tetragonal Pb₃SnTe₄ (P4/mmm, tetragonal), neutral missing Te atom (V_Te), tellurium-rich environment, lattice site 1d at (x, y, z) = (0.5, 0.5, 0.5) by r²SCAN+rVV10 → unrelaxed formation energy 2.62 eV, change of net moment 0.0 μB